Formula & Space group & Theory & Remark & Magnetic moment [μB/formula unit] \\
\hline
Ni2Tl2Si2O7 & Ama2, orthorhombic & r2SCAN & another spin order may be lower & 4.00 \\